Calculated properties

Calculations on CrTiSiC3 in P3m1 with MACE-MPA-0 (machine-learned potential) yield a lowest optical phonon at the zone centre (negative if imaginary) of 89.03 cm⁻¹. Calculations on Ge$_{4}$PbSi$_{3}$ in R3m, No. 160 with PET-OMAD-S (machine-learned potential) yield a lowest optical phonon at the zone centre (negative if imaginary) of 29.99 cm⁻¹. Calculations on BaSr2CaS4 in P2/m with PET-MAD-S 1.6+D3(BJ) (machine-learned potential) yield a lowest optical phonon at the zone centre (negative if imaginary) of 82.13 cm⁻¹, a mean lattice thermal conductivity at 300 K of 5.337 W/(m K) and a mean lattice thermal conductivity at 300 K with a single isotope of each element of 5.374 W/(m K). Calculations on Sr4SnS5 in R-3m with PBEsol0 yield a lowest optical phonon at the zone centre (negative if imaginary) of 25.42 cm⁻¹. With PET-OMAD-S (machine-learned potential), we obtain for I$_{6}$SnZr in R$\bar{3}$, No. 148 a lowest optical phonon at the zone centre (negative if imaginary) of 31.28 cm⁻¹. Calculations on Al$_{3}$Fe$_{4}$Si in P4/mmm, No. 123 with HISS yield a lowest optical phonon at the zone centre (negative if imaginary) of 133.0 cm⁻¹. Calculations on Ag$_{3}$Bi$_{6}$Ni$_{2}$Pt in R$\bar{3}$, No. 148 (+1% (0001) biaxial strain) with r2SCAN yield a lowest optical phonon at the zone centre (negative if imaginary) of 54.21 cm⁻¹. With PET-OMAD-S (machine-learned potential), we obtain for Cu$_{2}$HgSeSiTe$_{3}$ in Cm, No. 8 a lowest optical phonon at the zone centre (negative if imaginary) of 28.39 cm⁻¹. With PET-OMAD-S (machine-learned potential), we obtain for Pb$_{2}$S$_{4}$SnZn in Pm, No. 6 a lowest optical phonon at the zone centre (negative if imaginary) of 18.29 cm⁻¹. With GFN1-xTB (tight binding), we obtain for wurtzite AsIn (+0.8% axial strain in the [0001] direction) a lowest optical phonon at the zone centre (negative if imaginary) of 16.39 cm⁻¹. With PET-OMat-S (machine-learned potential), we obtain for Be3Hg5S6Se2 in P3m1 a lowest optical phonon at the zone centre (negative if imaginary) of 12.57 cm⁻¹. Calculations on AsIn$_{3}$PSb in Cm, No. 8 with PET-OMat-S (machine-learned potential) yield a lowest optical phonon at the zone centre (negative if imaginary) of 46.80 cm⁻¹, a mean lattice thermal conductivity at 300 K of 10.72 W/(m K) and a mean lattice thermal conductivity at 300 K with a single isotope of each element of 10.75 W/(m K). Calculations on ordered PbCdSe$_{0.5}$S$_{0.5}$Te in Pm, No. 6 with PBEsol yield a lowest optical phonon at the zone centre (negative if imaginary) of 29.48 cm⁻¹. Calculations on ordered Ni$_{3}$Te$_{1.5}$Se$_{0.5}$ in R3, No. 146 with r2SCAN yield a lowest optical phonon at the zone centre (negative if imaginary) of 105.4 cm⁻¹. Calculations on Cs2MgPbSe4 in I-42m with LDA+SOC yield a lowest optical phonon at the zone centre (negative if imaginary) of 51.92 cm⁻¹. With PBEsol, we obtain for ScCuS2 in P-421m a lowest optical phonon at the zone centre (negative if imaginary) of 89.23 cm⁻¹. With MACE-MPA-0 (machine-learned potential), we obtain for Co$_{2}$Ge$_{2}$Ni in R3m, No. 160 (under 12 GPa pressure) a lowest optical phonon at the zone centre (negative if imaginary) of 151.6 cm⁻¹. With PBEsol, we obtain for BiHgOTe in Cmme, No. 67 (under 1.5 GPa pressure) a lowest optical phonon at the zone centre (negative if imaginary) of -32.18 cm⁻¹. Calculations on Mn4Al3Si in P4/mmm (+1.5% biaxial strain in the (001) plane) with MACE-MPA-0 (machine-learned potential) yield a lowest optical phonon at the zone centre (negative if imaginary) of 100.2 cm⁻¹. With PET-OMat-S (machine-learned potential), we obtain for Al7As5Sb2 in R3m (at 6 GPa) a lowest optical phonon at the zone centre (negative if imaginary) of 28.73 cm⁻¹. Calculations on half-Heusler BiCuMg in F$\bar{4}$3m, No. 216 (under 3 GPa pressure) with SG4 yield a lowest optical phonon at the zone centre (negative if imaginary) of 158.5 cm⁻¹. Calculations on AlIn$_{2}$Mg in I$\bar{4}$m2, No. 119 (-3% (001) biaxial strain) with MACE-MPA-0 (machine-learned potential) yield a lowest optical phonon at the zone centre (negative if imaginary) of 70.28 cm⁻¹. Calculations on CrMnTa in Imma, No. 74 with PET-OMat-S (machine-learned potential) yield a lowest optical phonon at the zone centre (negative if imaginary) of 136.6 cm⁻¹. Calculations on ScPt2Zn3 in P6/mmm with HSEsol yield a lowest optical phonon at the zone centre (negative if imaginary) of 46.01 cm⁻¹.